Computed values

| formula | symmetry | system | method | remark | result | experimental value |
|---|---|---|---|---|---|---|
| triclinic As4Te3SeCl4 | P1 | - | HSE06+D3(BJ) | - | bulk modulus 22 GPa | - |
| monoclinic BaCrSe2F | P21/m | - | DFT-r2SCAN | - | magnetic transition temperature from mean-field theory (MFT) 221 K; paramagnetic Curie temperature θp 221 K; width of the magnon spectrum 59 meV | - |
| LaFe2C2 | I4/mmm | - | HISS | - | volume 12.1 Å³/atom | - |
| (110)-oriented orthorhombic Ca2PdPtZn surface | Imm2 | terminated by half a layer of Zn over Ca | DFT-r2SCAN | - | work function 2.94 eV | - |
| PbCuAgGeS3Se | P1 | - | DFT-r2SCAN | without LO-TO splitting | highest Γ-point phonon frequency 384 cm-1 | - |
| hexagonal LaNpCl6 | P-6 | - | r²SCAN+rVV10 | - | magnetic moment per atom 0.00 μB per atom | - |
| orthorhombic Zr3CoN | Cmcm | - | DFT-r2SCAN | - | modulus of rigidity (G) 89 GPa; Young modulus 225 GPa | - |
| six-layer hexagonal BaRuO3 | - | calculated at 300 K | DFT-r2SCAN | metallic, and in good metals electrons carry most of the heat; the lattice part leaves out scattering by electrons, so may be too high | κL 2.8 W/(m·K); monoisotopic lattice thermal conductivity 2.9 W/(m·K); lattice thermal conductivity of a polycrystal with 100 nm grains 2.3 W/(m·K); lattice contribution to the thermal diffusivity 1.1 mm²/s; CV/V 2.56 MJ/(m³ K); anharmonic phonon line width in % of frequency (heat-capacity-weighted average) 3.2 | - |
| orthorhombic GeSi2 | Imma | biaxially strained by -3% in the (001) plane | DFT-PBEsol | - | largest Si–ligand distance in the first coordination shell 2.369 Å; lattice strain Δd/d0 of the (001) planes 2.312 % | - |
| cubic Ca6CeTe8 | Fm-3m | - | r²SCAN+rVV10 | - | hull distance 59 meV/atom; E_coh 4.30 eV/atom; volumetric mass density 4.59 g cm⁻³; spin-orbit-corrected formation energy per atom -1.782 eV/atom | - |
| monoclinic Fe3CoP4 | Pm | Mn substituting for Co, 1/4 substitution | DFT-r2SCAN | doubtful: the average over energy may be far from the value at the Fermi level itself, and can even change the other way | spin polarisation in the vicinity of the Fermi level -19.97 % | - |
| tetragonal InSn3 | I4/mmm | - | DFT-PBEsol | - | cell length a 4.777 Å; c 9.199 Å; volumetric mass density 7.452 g cm⁻³; ⟨dNN⟩ 3.316 Å | - |
| tetragonal NiAu4Zn3 | P4/mmm | - | DFT-r2SCAN | - | shortest Ni–Au bond length 2.65 Å; shortest Au–Zn bond length 2.68 Å | - |
| monoclinic Y6C3Se2 | C2/m | - | DFT-r2SCAN | - | volume 21.4 Å³/atom | - |
| TlAmTe2 | R-3m | - | DFT-HSE06 | - | calculated minimum vertical gap between the valence and conduction bands 1.15 eV | - |
| Ag2Mg2SiO5 | Cc | - | DFT-r2SCAN | - | volumetric mass density 4.85 g cm⁻³; formation energy ΔEcp relative to the most competing phases 27 meV/atom; E_coh 4.98 eV/atom | - |
| monoclinic K2MgZrSe4 | P2/m | - | DFT-HSE06 | - | calculated band-gap energy 1.58 eV | - |
| monoclinic WPd2Pt3 | P2/m | - | DFT-r2SCAN | - | interband part of Im ε(ω) at a photon energy of 3 eV 17; interband part of Im ε(ω) at a photon energy of 5 eV 6.7 | - |
| SrCaY4O8 | F-43m | -1.6% biaxial strain in the (001) plane | DFT-PBEsol | - | CBM effective mass 0.48 m₀ | - |
| tetragonal ordered Zr0.5Ti0.5O2 | I41md | - | DFT-r2SCAN | - | shortest Ti–O bond length 1.93 Å; shortest Zr–O bond length 2.07 Å | - |
| Mg4Zn3 | I4/mmm | - | DFT-r2SCAN | - | abs. cross section per particle volume (small sphere in water, 400–700 nm) 4.9 μm²/μm³; abs. cross section per particle volume (small sphere in water, 700–1350 nm) 1.5 μm²/μm³ | - |
| orthorhombic Sr5Al2Sb6 | Pnma | interstitial H, at the allowed chemical potentials that minimize its formation energy | r²SCAN+rVV10 with HSE06 band edges | further charges may be stable | formation energy in the +1 charge state with the Fermi level at the valence band maximum 1.05 eV; formation energy in the -1 charge state with the Fermi level at the valence band maximum 1.78 eV | - |
| triclinic Na3CuAl4O8 | P1 | - | DFT-r2SCAN | - | self-trapping energy for holes 1.12 eV; hole polaron level depth (ε_pol − E_VBM) 2.03 eV | - |
| tetragonal Y5PtGa2 | I4/mcm | - | DFT-r2SCAN | - | per-atom electron population of the occupied Ga(4p) states 2.5; barycentre of the filled part of the Ga 4p band referenced to the Fermi energy -1.70 eV | - |
| hexagonal ordered MoS0.5Te1.5 | P-6m2 | W substituting for Mo (site 1 of 3), 1/12 substitution | optB86b-vdW | doubtful: it includes the strain energy of another functional's geometry | energy of substitution 0.24 eV | - |
| Zr2TeS3 | C2/m | - | HSE06 + SOC | - | intrinsic thermopower along the most conductive direction at 300 K 593 μV K⁻¹; intrinsic thermopower along the most conductive direction at 600 K 317 μV K⁻¹; intrinsic thermopower along the most conductive direction at 900 K 214 μV K⁻¹; Seebeck coefficient S of the undoped material at 900 K along the axis of second-highest conductivity -26 μV K⁻¹ | - |
| LaNi3Cu2 | P6/mmm | -1.2% biaxial strain in the (0001) plane | DFT-r2SCAN | - | lowest q = 0 optical phonon frequency ν_opt (minus sign if imaginary) 49.28 cm-1 | - |
| monoclinic CoAsO4 | C2/m | at 2 GPa | MACE-MPA-0+D3(BJ) (machine-learned potential) | - | lowest q = 0 optical phonon frequency ν_opt (minus sign if imaginary) 190.6 cm-1 | - |
| β-GeS2 | P21/c | - | BLYP | it relaxed far from the starting structure | calculated band-gap energy 2.07 eV | GeS2 (amorphous): optical gap 3.2 eV (298 K, approximate) |
| orthorhombic BaSi6ON8 | Imm2 | - | DFT-r2SCAN | - | Fröhlich-model mass m* of valence-band holes 2.3 m₀; Frohlich mass (electron) 0.99 m₀ | - |
| orthorhombic CuAu3Al | Cmcm | - | DFT-r2SCAN | - | volume 15.6 Å³/atom | - |
| tetragonal Cu4Te5O12Cl4 | P4/n | - | DFT-HSE06 | - | largest sphere-integrated Cu moment magnitude 0.72 Bohr magnetons | - |